Calculated properties

Calculations on Nb on Zr's site in ZrSi2O6 in C2/c with r2SCAN with HSE06 band edges yield an unpaired-spin count for q = +1 of 0.00, an unpaired-spin count for q = 0 of 1, an unpaired-spin count for q = -1 of 2 and an unpaired-spin count for q = -2 of 3. Calculations on MgZnMoO4 in Imma with r2SCAN+U yield a distance to the convex hull of 17 meV/atom and a density of 5.31 g/cm^3. With HISS, we obtain for Cu10SnGe in C2/m a volume per atom of 12.9 Å3/atom. Calculations on Cr2Te in Cmcm with DFT (r2SCAN) (remark: doubtful) yield a density of states N(E) averaged over approximately E_F ± 0.2 eV of 0.444 states/eV per atom, a spin polarisation near the Fermi level of 45.13 % and a maximum local spin moment of 2.640 Bohr magnetons. With DFT (r2SCAN), we obtain for Ta5Nb in Cmmm a density of states N(E) averaged over approximately E_F ± 0.2 eV of 1.301 states/eV per atom. Calculations on BaZnAsO in P-3m1 with DFT (r2SCAN) yield a K/G of 2.30, a longitudinal wave speed c_L of 4.28 km s⁻¹, a S-wave velocity V_S of 2.25 km s⁻¹, an average sound velocity of 2.51 km s⁻¹, a T_Debye of 268 K and a minimum lattice thermal conductivity κ_min of 0.62 W m-1 K-1. Calculations on RhSeF in P3m1 (at 300 kelvin) with r2SCAN+rVV10 yield a frequency at 50% cumulative lattice thermal conductivity for 100 nm grains of 90 cm-1 and a frequency at 90% cumulative lattice thermal conductivity for 100 nm grains of 141 cm-1. Calculations on Sr2YBiSe5 in Cmc2_1 with DFT (r2SCAN) yield a calculated E_gap of 1.92 eV.